{"formula": "BaMgO2", "sg": "P4/nmm", "xc": "r2SCAN", "unit cell volume [Å³]": 120.8, "number of formula units Z": 2}
{"formula": "Cs2NbF6", "sg": "C2/m", "xc": "PBE", "unit cell volume (18 atoms) [Å³]": 373.9}
{"formula": "BiSbSe2Te", "sg": "R3m", "xc": "PET-MAD-S 1.6+D3(BJ) (machine-learned potential)", "volume of the conventional unit cell (hexagonal axes) [Å³]": 445.9, "number of atoms in the cell": 15}
{"formula": "Na2TlBiI6", "sg": "R3", "xc": "r2SCAN+rVV10", "unit cell volume (hexagonal axes, 30 atoms) [Å³]": 1221}
{"formula": "Au2Al3", "sg": "P-3m1", "xc": "rMS-RPBEl", "volume of the unit cell (5 atoms) [Å³]": 88.88, "volume per atom [Å³]": 17.78}
{"formula": "AgAl5", "sg": "C2/m", "xc": "HSE12s", "volume of the conventional unit cell [Å³]": 199.5, "number of formula units Z": 2, "volume per atom [Å³]": 16.62}
{"formula": "Ga2ScAlO6", "sg": "R3", "xc": "SevenNet-0 (machine-learned potential)", "unit cell volume (hexagonal axes) [Å³]": 304.8, "number of formula units Z": 3}
{"formula": "MgRhGe", "sg": "P4/nmm", "xc": "r2SCAN", "unit-cell volume [Å³]": 101.6, "number of atoms in the cell": 6, "volume per atom [Å³]": 16.94}
{"formula": "ScPtNiSn", "sg": "F-43m", "xc": "HSE06", "volume of the conventional unit cell [Å³]": 262.9, "number of formula units Z": 4}
{"formula": "LiNbIrAl", "sg": "P4/nmm", "xc": "PBEsol", "cell volume (Z = 2) [Å³]": 119.5, "volume per atom [Å³]": 14.94}
{"formula": "In3As2Sb", "sg": "I-4m2", "xc": "PET-OMAD-S (machine-learned potential)", "volume of the conventional unit cell [Å³]": 363.5, "number of atoms in the cell": 12}
{"formula": "Ca4AuZn", "sg": "P4/mmm", "xc": "PBEsol", "unit cell volume [Å³]": 172.4, "number of formula units Z": 1, "volume per atom [Å³]": 28.74}
{"formula": "Ta2NiSi2", "sg": "Immm", "xc": "r2SCAN", "unit-cell volume (10 atoms) [Å³]": 139.3}
{"formula": "Mg6MnAs2", "sg": "P-62m", "xc": "TPSS", "unit-cell volume [Å³]": 181.7, "number of atoms in the cell": 9}
{"formula": "Hf3VC4", "sg": "Pm-3m", "xc": "PBEsol", "unit cell volume [Å³]": 91.47, "number of formula units Z": 1, "volume per atom [Å³]": 11.43}
{"formula": "gamma-InSe", "sg": "R3m", "xc": "r2SCAN+D3(BJ)", "volume of the unit cell (hexagonal axes, Z = 6) [Å³]": 354.8}